First-principles data

| Crystal | Space group | Case | Theory | Remark | Result |
|---|---|---|---|---|---|
| bilayer with MoSeTe on top of Mo0.25W0.75Se2 | - | - | HSE06 with r2SCAN's spin-orbit shift | - | calculated bandgap of Mo0.25W0.75Se2 1.74 eV; calculated bandgap of MoSeTe 1.59 eV |
| MgSnAsP | I2_12_12_1, #24 | - | r2SCAN+rVV10 | - | shortest Sn–P bond length 2.53 Å; shortest Mg–P bond length 2.54 Å; shortest Sn–As bond length 2.60 Å |
| C28H24CoN18 | P-1 | - | r2SCAN+rVV10 | - | elastic constant C11 17.7 GPa; elastic constant C12 16.4 GPa; elastic constant C13 11.2 GPa; elastic constant C22 38.9 GPa; elastic constant C23 14.1 GPa; elastic constant C33 30.1 GPa |
| CrCuAl | P4/nmm | (101) surface, 8.3 Å film | HSE12s | doubtful: it includes the strain energy of another functional's geometry | specific surface energy 2.28 J/m2 |
| C18H13Br3N2O | P-1, #2 | - | r2SCAN+rVV10 | - | electron DOS effective mass 5.6 m_e; conduction-band effective DOS at 300 K 3.3e+20 cm^-3; energy difference between the first and second conduction bands 0.24 eV; hole effective mass 17 m_e; DOS effective mass m*_DOS (holes) 9.5 m_e; effective density of states in the valence band at 300 K 7.3e+20 cm^-3 |
| Tl2MgRh3F12 | R-3m, #166 | - | HSE06 | - | calculated energy band gap 0.00 eV |
| amorphous Ge16Sb19Te22Se43 (at.%) | - | - | r2SCAN+rVV10 | a learned potential made the glass | high-frequency relative permittivity (ε∞) 10.3; total static dielectric constant 19.3 |
| AgNpTiO6 | P-31c, #163 | - | r2SCAN | - | principal EFG component Vzz at the O site -2.74 ×10²¹ V/m²; ηQ(O) 0.76; abs(CQ) for O 1.69 MHz; highest NQR transition frequency for O 0.466 MHz |
| RhPt2 | Immm | - | r2SCAN | - | average Rh Bader charge 0.27 e; average Pt Bader charge -0.14 e |
| Ce2Ge3O9 | P-1, #2 | - | r2SCAN+U | - | modulus of elasticity in shear 66.4 GPa; Young's modulus 173 GPa; Poisson ratio 0.31; ρ_calc 6.16 g/cm^3; bulk modulus B 144 GPa; elastic anisotropy index Aᵁ 0.32 |
| amorphous Si63C23H14 at 2.222 g/cm³ | - | - | r2SCAN+rVV10 | a learned potential made the glass; this method failed its lab check; its conductivities tend to be low | κAF at 300 K 0.666 W m-1 K-1; α(300 K) 0.379 mm²/s |
| Cu2SnS2 | Pm | - | r2SCAN+SOC | - | valence-band spin splitting 5 meV; valence-band spin-splitting constant 0.08 eV Å; conduction-band spin splitting 56 meV |
| Cu2SeS | I-42d | - | PBEsol | - | net magnetization 0.00 μ_B/atom |
| wurtzite GeC | P63mc | - | GFN1-xTB (tight binding) | - | bulk modulus B 160 GPa |
| R-3m Ba2NF(10-14) on Pm-3m BaSnO3(110), fit 2 | - | - | r2SCAN+rVV10 | - | interface separation energy 1.08 J/m2; shortest film–substrate distance 1.41 Å; interface dipole -2.39 eV |
| B4P3Sb | Amm2, #38 | +0.75% axial strain in the [001] direction | PBEsol | - | wavenumber of the lowest-lying optical phonon at the Brillouin zone centre (negative if imaginary) 126.5 cm⁻¹; average lattice thermal conductivity at 300 K 159.0 W m-1 K-1; average lattice thermal conductivity of the isotopically pure crystal at 300 K 180.9 W m-1 K-1 |
| Hf3Ge2 | P4/mbm | Co substituting for Hf (6-fold site), 16.7% Co | r2SCAN | - | electronic density of states near the Fermi level (within about 0.4 eV) 0.532 states/eV per atom |
| ZnIn2SnP4 | I-42m, #121 | lithium-on-zinc substitution (Li_Zn), optimal growth conditions for forming the defect | r2SCAN with HSE06 band edges | - | formation energy ΔEf with the Fermi level at the center of the bandgap 0.51 eV |
| NaGaCl4 | P212121 | electrons | HSE06+SOC | - | 600 K Seebeck coefficient when doped to 1e+18 carriers per cubic centimeter -499 μV/K; 600 K Seebeck coefficient when doped to 1e+19 carriers per cubic centimeter -303 μV/K; 600 K Seebeck coefficient when doped to 1e+20 carriers per cubic centimeter -129 μV/K |
| K2UZrO6 | Fm-3m, #225 | - | HSE06 | - | calculated min. direct gap 3.87 eV; calculated fundamental gap including spin–orbit effects 3.57 eV; calculated smallest direct gap including spin–orbit coupling (SOC) 3.64 eV |
| TaSb2(10-1) (C2/m) on top of Ta3AlC2(0001) (P6_3/mmc) | - | - | r2SCAN+rVV10 | - | interface separation energy 2.68 J/m2; shortest film–substrate distance 2.69 Å; contact potential Vc -0.20 eV |
| Sc2HfTe4 | Cmmm, #65 | - | PBEsol | - | ΔEf -1.07 eV per atom |
| Ta8Cr | I4/mmm, #139 | - | r2SCAN | - | bulk modulus B 159 GPa |
| BaMgNiF6 | P-31c, #163 | - | r2SCAN+U | - | shortest Mg–F bond length 1.99 Å; shortest Ni–F bond length 2.01 Å; shortest Ba–F bond length 2.61 Å |
| Rb2Pt(CN)4 | Imma | interstitial H | r2SCAN with HSE06 band edges | - | E_ZPL (hole capture, initial charge 0) 2.14 eV; Franck-Condon shift dFC for capture of a hole by a center of charge 0 0.68 eV; photoluminescence peak energy for radiative recombination of a valence-band hole with the defect in charge state 0 1.45 eV; emission bandwidth at 300 K for hole capture by a center of charge 0 0.48 eV |
| Zn4SSe3 | P3m1 | - | PBEsol | - | wavenumber of the lowest-lying optical phonon at the Brillouin zone centre (negative if imaginary) 43.09 cm⁻¹; average lattice thermal conductivity at 300 K 14.51 W m-1 K-1; basal-plane (⊥ c) lattice thermal conductivity at T = 300 K 14.96 W m-1 K-1; c-axis phonon thermal conductivity κph at T = 300 K 13.61 W m-1 K-1; average lattice thermal conductivity of the isotopically pure crystal at 300 K 15.07 W m-1 K-1 |
| Ca3Pd7Si4(001) | C2/m, #12 | top layer a half layer of Pd, then Pd and Ca | r2SCAN | - | mean in-plane tensile surface stress 1.0 N/m |
| SiC2N4 | Pn-3m, #224 | - | MS0 | - | atomic volume 20.8 Å3/atom |
| Sc2Ti2O7 | C2/m, #12 | holes | r2SCAN+SOC | - | 600 K Seebeck coefficient when doped to 1e+18 carriers per cubic centimeter 796 μV/K; 600 K Seebeck coefficient when doped to 1e+19 carriers per cubic centimeter 598 μV/K; 600 K Seebeck coefficient when doped to 1e+20 carriers per cubic centimeter 400 μV/K; 600 K Seebeck coefficient when doped to 1e+21 carriers per cubic centimeter 209 μV/K |
| LaMn2PN | Cmcm | - | r2SCAN | - | P 3p PDOS per atom integrated over occupied states 4.0; EF-referenced center of mass of the occupied P 3p partial DOS -4.10 eV; N 2p PDOS per atom integrated over occupied states 4.1; EF-referenced center of mass of the occupied N 2p partial DOS -3.78 eV |
| Sr2Ru2O7 | Fd-3m | - | r2SCAN | - | real dielectric function ε1(633 nm) 4.8; imaginary relative permittivity (2nk) at 633 nm 11 |
| Na2IrCuH6 | P-3m1, #164 | - | r2SCAN shifted to the HSE06 gap | - | calculated absorption onset relative to the band gap 0.36 eV; direct absorption onset at α = 10 μm⁻¹ 3.51 eV; α at 589 nm (direct transitions only) 0.00 per μm; ideal solar conversion efficiency of a 0.5 micron thick PV cell without phonon-assisted absorption 4.8 % |